formula, space group, case, method, average volume per atom [Å^3/atom]
Al2AsSb, R3m, +0.5% uniaxial strain along [11-20], DFT-PBEsol, 26
D022 niobium trialuminide, -, uniaxial strain ∥ [100]: -1.5%, WC, 16
YTiSi, #129, -, DFT-r2SCAN, 21
RbNaNpBr6, P-31c, -, r²SCAN+U, 40